DFT results

compound; symmetry; system; functional; remark; result
orthorhombic MnVSbO6; #60; (001) facet, terminated by O over O and O; r²SCAN+U; -; moment within spheres of topmost atoms (Mn) 4.07 μB
monoclinic AgFe(SO4)2; #12; (101) facet, terminated by O over O and 2 O; r²SCAN+U; -; moment within spheres of topmost atoms (Fe) 3.92 μB
Dy2Cu(SO4)2(TeO3)2; P-1; (001) surface, ending in Dy over O; DFT-r2SCAN; 4f moments left out; moment within spheres of topmost atoms (Cu) 0.68 μB
monoclinic bismuth nickel manganese oxide; #14; (10-1) facet, terminated by a half layer of O over a half layer of O, O, Bi2NiMn, O, 2 O, 2 O and O; r²SCAN+U; -; "moment within spheres of topmost atoms (Ni) 1.57 μB; moment within spheres of topmost atoms (Mn) 2.59 μB"
triclinic gadolinium disilicate; #2; (001) facet, terminated by O over O and O; DFT-r2SCAN; -; moment within spheres of topmost atoms (Gd) 6.83 μB
KNaGdNbO5; P4/nmm; (100) surface, ending in 2 O over KNaGdNbO; DFT-r2SCAN; -; moment within spheres of topmost atoms (Gd) 6.83 μB
galaxite (manganese(II) aluminate); -; (110) facet, terminated by a half layer of Al over O; r²SCAN+U; -; moment within spheres of topmost atoms (Mn) 4.05 μB
tetragonal MnAl2Te4; #121; (101) facet, terminated by Te over Al; r²SCAN+rVV10; -; moment within spheres of topmost atoms (Mn) 4.34 μB
Ba7Nb(BO3)6; R-3; (10-10) surface, ending in 2 O over BaB2O; DFT-r2SCAN; -; moment within spheres of topmost atoms (Nb) 0.37 μB
six-layer hexagonal barium ruthenium trioxide; -; (10-10) facet, terminated by a half layer of Ba2Ru2 over O; DFT-r2SCAN; -; moment within spheres of topmost atoms (Ru) 0.69 μB
Mn2CoAl3; P4/mmm; (103) surface, ending in MnAl over CoAl; DFT-r2SCAN; -; "moment within spheres of topmost atoms (Mn) 3.72 μB; moment within spheres of topmost atoms (Co) 0.95 μB"
CsCoCl3·2H2O; Pcca; (100) surface, ending in half a plane of CsCl over H; r²SCAN+U; -; moment within spheres of topmost atoms (Co) 2.60 μB
hexagonal Zr5CoSb3; #193; (0001) facet, terminated by a half layer of Zr2Co over Zr3Sb3; DFT-r2SCAN; -; moment within spheres of topmost atoms (Co) 1.23 μB
1T-lithium titanium disulfide; #164; (10-12) facet, terminated by S over LiTi; DFT-r2SCAN; -; moment within spheres of topmost atoms (Ti) 0.56 μB